Simulation summary

crystal; space group; theory; result
MgPb2SnSe2S2; P2/m; HSE06 hybrid DFT; unit-cell volume (Z = 1) 202.9 Å³
Ba₃Ge₅Si; No. 157; r²SCAN+rVV10; unit-cell volume (9 atoms) 244.1 Å³